Simulation summary

1. In2CuAg5 in Pm: PBE+D3(BJ) unit cell volume 138.7 Å³, number of formula units Z 1